Q: What does PET-OMat-S (machine-learned potential) give for KCo2Hg9 (P6/mmm)?
A: The volume of the unit cell (12 atoms) is 300.6 Å³.

Task: estimate the DFT (PBEsol) result for Na2CdZrO4 (I-4).
Answer: volume of the unit cell 256.8 Å³, number of atoms in the cell 16 and volume per atom 16.05 Å³

Task: estimate the rigid-ion Morse (force field) result for tetragonal zirconium(IV) oxide (remark: doubtful).
Answer: volume of the unit cell 66.04 Å³ and number of formula units Z 2

Q: What does DFT (r2SCAN) give for Ti2NbAl5 (Pmm2)?
A: The volume of the unit cell is 127.5 Å³ and the number of formula units Z is 1.

Q: What does DFT (PBEsol) give for IrCo2Ni2Al5 (P4mm)?
A: The volume of the unit cell is 119.3 Å³ and the number of formula units Z is 1.

Task: estimate the hybrid DFT (HSE06) result for In2SnSTe2 (P3m1).
Answer: volume of the unit cell 176.1 Å³ and number of atoms in the cell 6

Task: estimate the vdW-DF-cx result for Ba2PdPtH8 (C2/m).
Answer: volume of the unit cell 329.7 Å³, number of formula units Z 2 and volume per atom 13.74 Å³

Q: What does DFT (r2SCAN) give for U3As2N3 (P3m1)?
A: The volume of the unit cell (Z = 1) is 137.8 Å³.

Q: What does PBE+D3(BJ) give for orthorhombic tridymite (silicon(IV) oxide) (C222_1)?
A: The volume of the unit cell (24 atoms) is 322.8 Å³ and the volume per atom is 13.45 Å³.

Q: What does optB88-vdW give for SrCaN4 (C2)?
A: The volume of the unit cell is 170.6 Å³ and the number of formula units Z is 2.

Q: What does DFT (PBEsol) give for BaAg2BiAs (P4/nmm)?
A: The volume of the unit cell is 252.5 Å³, the number of formula units Z is 2 and the volume per atom is 25.25 Å³.

Task: estimate the MACE-MPA-0 (machine-learned potential) result for hafnium zirconate (Pmmn).
Answer: volume of the unit cell (12 atoms) 138.3 Å³

Task: estimate the BEEF-vdW result for Au2HfAl (Fm-3m).
Answer: volume of the unit cell 293.4 Å³ and number of formula units Z 4

Q: What does MACE-MPA-0 (machine-learned potential) give for Co3NiCu2 (Cm)?
A: The volume of the unit cell (Z = 2) is 135.5 Å³.

Q: What does DFT (LDA) give for iron monoxide (Fm-3m)?
A: The volume of the unit cell (8 atoms) is 73.67 Å³.

Q: What does MACE-MPA-0 (machine-learned potential) give for Ru3IrS8 (R-3)?
A: The volume of the unit cell (hexagonal axes) is 550.9 Å³, the number of formula units Z is 3 and the volume per atom is 15.30 Å³.

Task: estimate the hybrid DFT (HSE06) result for Mg2Hg2SSe3 (P3m1).
Answer: volume of the unit cell 216.1 Å³, number of formula units Z 1 and volume per atom 27.01 Å³

Q: What does hybrid DFT (HSE06) give for CsCdP (P4/nmm)?
A: The volume of the unit cell (Z = 2) is 182.7 Å³.

Q: What does r2SCAN+D3(BJ) give for KNa2GaH6 (Fm-3m)?
A: The volume of the unit cell (Z = 4) is 557.5 Å³ and the volume per atom is 13.94 Å³.

Q: What does DFT (r2SCAN) give for La12Mn5C15 (P-62m)?
A: The volume of the unit cell is 568.3 Å³ and the number of formula units Z is 1.

Task: estimate the DFT (r2SCAN) result for Nb2AlC MAX phase (P63/mmc).
Answer: volume of the unit cell (8 atoms) 116.3 Å³

Task: estimate the DFT (r2SCAN) result for Nb7W (I4/mmm).
Answer: volume of the unit cell (Z = 2) 283.1 Å³

Task: estimate the DFT (PBEsol) result for orthorhombic LaGaO3 (Pnma).
Answer: volume of the unit cell (Z = 4) 234.8 Å³

Task: estimate the optB86b-vdW result for Ge2SiC (P-6m2).
Answer: volume of the unit cell 86.19 Å³ and number of atoms in the cell 4